First-principles data

| crystal | symmetry | case | method | remark | result |
|---|---|---|---|---|---|
| Ca₂Rh₄GaAs₃ | P4̄m2 | - | r²SCAN | - | absorption of a small sphere in water (400 to 700 nm) 24 μm²/μm³; absorption of a small sphere in water (700 to 1350 nm) 5.6 μm²/μm³ |
| Cu₂MnCr₃Se₈ | R3̄m | at 600 kelvin | r²SCAN | - | median free path (heat carriers) 43 nm; median speed (heat carriers) 2.2 km/s; median lifetime (heat carriers) 16 ps |
| C₁₉H₁₄Cl₂O₂ | P1̄ | - | r2SCAN+rVV10 | - | mean Bader charge (O) -1.14 e; mean Bader charge (Cl) -0.28 e |
| alpha-GeTe | - | Siᵢ defect, in the growth regime where the defect forms most readily | r2SCAN+rVV10 with HSE06 band edges | further charges may be stable | formation energy with Fermi level at valence band top (charge +4) 2.14 eV; formation energy with Fermi level at valence band top (charge +3) 2.36 eV; formation energy with Fermi level at valence band top (charge +2) 2.34 eV; formation energy with Fermi level at valence band top (charge +1) 2.41 eV; formation energy with Fermi level at valence band top (charge 0) 2.92 eV |
| Sn(100) in contact with orthorhombic perovskite-type LaScO₃(100) | - | - | r2SCAN+rVV10 | this method failed a lab check: a work of adhesion's change between two substrates | work of separation 0.860 J/m²; work of adhesion (at most twice the metal's surface energy) 0.860 J/m²; contact angle 63.4 degrees |
| La₄Al₃O₁₀ | I4/mmm | - | r²SCAN | metallic, and in good metals electrons carry most of the heat | bulk over shear modulus 1.72; longitudinal sound speed 7.20 km/s; transverse sound speed 4.12 km/s; mean sound speed 4.57 km/s; Debye temperature 601 K; minimum lattice thermal conductivity 1.7 W/(m K) |
| GaAlSTeSe | P1 | - | vdW-DF3-opt2 | - | electron effective mass 0.26 electron masses |
| CuCdAlS₃ | Cm | - | r²SCAN | - | nearest neighbours (Al–S) 2.22 Å; nearest neighbours (Cu–S) 2.28 Å; nearest neighbours (Cd–S) 2.51 Å |